formula; symmetry; functional; result
trigonal ScMn₂Ba₃O₉; P3̄m1; HSE06; computed bandgap Eg for a single spin orientation 2.75 eV
BaCaLa2Se4; P2/m; r2SCAN+rVV10; "bare intraband plasma frequency ħω_p 3.65 eV; minimum principal-axis bare plasma energy ħω_p,min 3.38 eV; energy of the lowest plasmon mode 11.86 eV; opaque-surface solar absorptance α_sol 63 %; fraction of daylight transmitted by a 10-nm-thick film 84 %; width of the photon-energy range with hyperbolic dispersion 0.00 eV"
rhombohedral BiCa₂At; R3̄m; r2SCAN+rVV10; "magnitude of the Bi quadrupole coupling constant 110 MHz; highest ν_NQR(Bi) 18.3 MHz; EFG tensor eigenvalue Vzz for At -6.82 ×10²¹ V/m²; ηQ(At) 0.00"
rhombohedral BaHgSe₂O₈; R3̄; r2SCAN; electron band mass 0.51 mₑ